[DFT-HSE06] Rb2GaF7 (space group P4/mmm): volume = 18.0 Å³ per atom
[r2SCAN+rVV10] F6 Li3 Lu1 (space group #12): volume = 10.8 Å³ per atom
[rev-vdW-DF2] Mg1 Pb2 S2 Se1 (space group #164): volume = 25.0 Å³ per atom
[DFT-r2SCAN] As1 K1 Mn4 Sb2 (space group #123): volume = 24.8 Å³ per atom